Zn2VO3(PO4) (space group Cm)
functional: r²SCAN
Zn phonon band center: 159 1/cm
V phonon band center: 408 1/cm
P phonon band center: 631 1/cm
O phonon band center: 477 1/cm

Gd2VO4(AsO4) (space group I-4m2)
functional: r²SCAN
Gd phonon band center: 137 1/cm
V phonon band center: 432 1/cm
As phonon band center: 338 1/cm
O phonon band center: 440 1/cm

Ca5(PO4)3Br (space group P63/m)
functional: r²SCAN
Ca phonon band center: 205 1/cm
P phonon band center: 642 1/cm
O phonon band center: 491 1/cm
Br phonon band center: 117 1/cm

LaScTe3 (space group Pnma)
functional: r2SCAN+rVV10
La phonon band center: 92 1/cm
Sc phonon band center: 187 1/cm
Te phonon band center: 97 1/cm

B19 TiAu
functional: r²SCAN
Ti phonon band center: 187 1/cm
Au phonon band center: 93 1/cm

BaSe2S (space group P-42_1m)
functional: r2SCAN+rVV10
Ba phonon band center: 80 1/cm
Se phonon band center: 126 1/cm
S phonon band center: 232 1/cm

α-NaFeO2-type potassium bismuth sulfide
functional: r2SCAN+rVV10
K phonon band center: 126 1/cm
Bi phonon band center: 74 1/cm
S phonon band center: 189 1/cm

rubidium manganate (space group Pnma)
functional: r2SCAN+U
Rb phonon band center: 80 1/cm
Mn phonon band center: 397 1/cm
O phonon band center: 392 1/cm

potassium octahydrotriborate (space group P2_1/m)
functional: r²SCAN
K phonon band center: 90 1/cm
B phonon band center: 601 1/cm
H phonon band center: 1344 1/cm

NiMn2O8 (space group P-3)
functional: r2SCAN+U+rVV10
Ni phonon band center: 221 1/cm
Mn phonon band center: 447 1/cm
O phonon band center: 453 1/cm

BaAsF5 (space group Pbcm)
functional: r²SCAN
Ba phonon band center: 102 1/cm
As phonon band center: 220 1/cm
F phonon band center: 254 1/cm

Ba2YCu5S6 (space group C2/m)
functional: r²SCAN
Ba phonon band center: 86 1/cm
Y phonon band center: 146 1/cm
Cu phonon band center: 119 1/cm
S phonon band center: 233 1/cm

NiFeTa4O12 (space group Cmmm)
functional: r2SCAN+U
Ni phonon band center: 203 1/cm
Fe phonon band center: 198 1/cm
Ta phonon band center: 167 1/cm
O phonon band center: 455 1/cm

pseudobrookite-type magnesium dititanate
functional: r²SCAN
Mg phonon band center: 329 1/cm
Ti phonon band center: 320 1/cm
O phonon band center: 446 1/cm

Ba2NbWN5 (space group Cmc21)
functional: r²SCAN
Ba phonon band center: 104 1/cm
Nb phonon band center: 221 1/cm
W phonon band center: 191 1/cm
N phonon band center: 485 1/cm

zirconium carbosulfide MAX phase (space group P6_3/mmc)
functional: r²SCAN
Zr phonon band center: 198 1/cm
C phonon band center: 529 1/cm
S phonon band center: 286 1/cm